[r2SCAN] glassy Co₅₀Fe₂₁Nb₁₂Ta₁₇ (remark: a learned potential made the glass): vibrational entropy at 300 K = 3.93 k_B per atom, zero-point energy = 32.7 meV atom⁻¹
[r2SCAN+rVV10] amorphous La43Ga37Nb20 oxide (remark: a learned potential made the glass): vibrational entropy at 300 K = 2.69 k_B per atom, zero-point energy = 62.5 meV atom⁻¹
[r2SCAN+rVV10] Sb₁₆Se₈Te₇₆ glass (remark: a learned potential made the glass): vibrational entropy at 300 K = 6.13 k_B per atom, zero-point energy = 16.5 meV atom⁻¹
[r2SCAN+rVV10] As₃₂In₅Se₆₃ glass (remark: a learned potential made the glass): vibrational entropy at 300 K = 5.09 k_B per atom, zero-point energy = 25.4 meV atom⁻¹
[r2SCAN+rVV10] Al₀.₅₃Si₀.₂₈Li₀.₁₁Sr₀.₀₈O₁.₄₉ glass (remark: a learned potential made the glass): vibrational entropy at 300 K = 1.79 k_B per atom, zero-point energy = 91.5 meV atom⁻¹
[r2SCAN+rVV10] Si₀.₈₃Zn₀.₁₇O₁.₈₃ glass (remark: a learned potential made the glass; the cells have voids): vibrational entropy at 300 K = 1.86 k_B per atom, zero-point energy = 99.1 meV atom⁻¹
[r2SCAN+rVV10] amorphous Zr67Lu33 oxynitride with 50% N (remark: a learned potential made the glass): vibrational entropy at 300 K = 2.50 k_B per atom, zero-point energy = 64.8 meV atom⁻¹
[r2SCAN+rVV10] Al₀.₇₄Si₀.₂₆O₁.₆₃ glass (remark: a learned potential made the glass): vibrational entropy at 300 K = 1.60 k_B per atom, zero-point energy = 95.1 meV atom⁻¹
[r2SCAN+rVV10] Si₀.₅₆Mg₀.₃₈Al₀.₀₆O₁.₅₉ glass (remark: a learned potential made the glass): vibrational entropy at 300 K = 1.77 k_B per atom, zero-point energy = 93.9 meV atom⁻¹
[r2SCAN] glassy B₁₄Fe₇₁W₁₅ (remark: a learned potential made the glass): vibrational entropy at 300 K = 3.32 k_B per atom, zero-point energy = 43.7 meV atom⁻¹
[r2SCAN+rVV10] Si₀.₅₇H₀.₄₃ glass (density 1.769 g/cm³) (remark: a learned potential made the glass): vibrational entropy at 300 K = 1.80 k_B per atom, zero-point energy = 124 meV atom⁻¹
[r2SCAN+rVV10] amorphous Ta60Ba20La10Si10 oxide (remark: a learned potential made the glass): vibrational entropy at 300 K = 2.63 k_B per atom, zero-point energy = 69.4 meV atom⁻¹